DFT (r2SCAN) run on In4Al2P3As3 (Cm) finished: volume of the unit cell = 604.7 Å³, number of formula units Z = 2, volume per atom = 25.20 Å³
DFT (PBE) run on MnCoAlSi (F-43m) finished: volume of the unit cell (Z = 4) = 177.7 Å³
DFT (PBE) run on B4Sb2AsP (P-42m) finished: volume of the unit cell = 123.7 Å³, number of formula units Z = 1
r2SCAN+rVV10 run on Zn2Nb2Te5 (Cm) finished: volume of the unit cell = 1935 Å³, number of atoms in the cell = 72, volume per atom = 26.88 Å³